Computed values

With r2SCAN with HSE06 band edges, we obtain for Ni at the Zr position in Zr3O3N2 (Cmcm) (4c site at fractional coordinates (0, 0.19, 0.25), growth optimized for forming this defect) a defect formation energy of the -4 charge state for E_F at the valence band edge of 16.72 eV.